First-principles data

Cd6ZnTe7 in R3m, no. 160 by r²SCAN → volume of the unit cell (hexagonal axes) 1440 Å³, number of formula units Z 3, volume per atom 34.29 Å³